| compound | symmetry | method | result |
|---|---|---|---|
| Al₁₆Sb₁₅AsO₄₈ | R3, no. 146 | optB86b-vdW | unit-cell volume (hexagonal axes, 240 atoms) 3367 Å³ |
| Ga₆O | R3̄m, no. 166 | DFT (PBEsol) | unit-cell volume (hexagonal axes) 858.1 Å³; number of atoms in the cell 42; volume per atom 20.43 Å³ |
| Ga₂NAs | P3m1, no. 156 | HISS | unit-cell volume 65.32 Å³; number of formula units Z 1 |
| Au₆GaSi₂ | P6̄2m, no. 189 | PET-OMat-S (machine-learned potential) | unit-cell volume (Z = 1) 155.3 Å³; volume per atom 17.25 Å³ |